Computed values

With r2SCAN, we obtain for NbNiCu in P$\bar{6}$m2 a lightness in the CIE L*a*b* color space of 81, a CIE a* of -3, a b* of -5 and a metric chroma C*$_{ab}$ of 6.
Calculations on SrPd$_{5}$Sb$_{3}$ in Cmcm with r2SCAN yield a lightness in the CIE L*a*b* color space of 78, a CIE a* of 1, a b* of 8 and a metric chroma C*$_{ab}$ of 8.
Calculations on Ta2Co3 in Fdd2 with r2SCAN yield a lightness in the CIE L*a*b* color space of 83, a CIE a* of 0.00, a b* of 1 and a metric chroma C*$_{ab}$ of 1.
Calculations on Rb$_{2}$NaZnF$_{6}$ in Fm$\bar{3}$m with r2SCAN yield a lightness in the CIE L*a*b* color space of 36, a CIE a* of 1, a b* of -32 and a metric chroma C*$_{ab}$ of 32.
With r2SCAN, we obtain for ordered Hf$_{0.75}$Zr$_{0.25}$Pd$_{3}$ in P4/mmm a lightness in the CIE L*a*b* color space of 82, a CIE a* of -2, a b* of -4 and a metric chroma C*$_{ab}$ of 4.
With r2SCAN, we obtain for CaCu$_{8}$Sn$_{3}$ in P3m1 a lightness in the CIE L*a*b* color space of 87, a CIE a* of 1, a b* of 3 and a metric chroma C*$_{ab}$ of 4.
Calculations on Sc$_{3}$Pd$_{2}$Al$_{7}$ in R$\bar{3}$m with r2SCAN yield a lightness in the CIE L*a*b* color space of 77, a CIE a* of 0.00, a b* of 0.00 and a metric chroma C*$_{ab}$ of 1.
With r2SCAN, we obtain for Mg5RhCu in Cmcm a lightness in the CIE L*a*b* color space of 82, a CIE a* of 4, a b* of -2 and a metric chroma C*$_{ab}$ of 5.
Calculations on La3IrIn2 in Cmmm with r2SCAN yield a lightness in the CIE L*a*b* color space of 80, a CIE a* of 2, a b* of 4 and a metric chroma C*$_{ab}$ of 5.
With r2SCAN, we obtain for HfTi2SnC in P4/mmm a lightness in the CIE L*a*b* color space of 75, a CIE a* of -4, a b* of 5 and a metric chroma C*$_{ab}$ of 7.
Calculations on HfZrIr4Zn2 in P4/mmm with r2SCAN yield a lightness in the CIE L*a*b* color space of 77, a CIE a* of 11, a b* of 12 and a metric chroma C*$_{ab}$ of 16.
With r2SCAN, we obtain for Sc$_{4}$IrGa$_{12}$ in Im$\bar{3}$m a lightness in the CIE L*a*b* color space of 80, a CIE a* of 0.00, a b* of 5 and a metric chroma C*$_{ab}$ of 5.
With r2SCAN, we obtain for Sr$_{2}$PdAu$_{3}$As$_{4}$ in P$\bar{4}$m2 a lightness in the CIE L*a*b* color space of 68, a CIE a* of 8, a b* of -2 and a metric chroma C*$_{ab}$ of 8.
With r2SCAN, we obtain for Mg$_{2}$Zn$_{3}$Ga in Cm a lightness in the CIE L*a*b* color space of 88, a CIE a* of -4, a b* of -4 and a metric chroma C*$_{ab}$ of 6.
With r2SCAN, we obtain for CaMn2Si2 in I4/mmm a lightness in the CIE L*a*b* color space of 78, a CIE a* of -2, a b* of 9 and a metric chroma C*$_{ab}$ of 9.
With r2SCAN, we obtain for Mg$_{3}$Pd$_{5}$Ag in P6$_{3}$/mcm a lightness in the CIE L*a*b* color space of 80, a CIE a* of -1, a b* of 4 and a metric chroma C*$_{ab}$ of 4.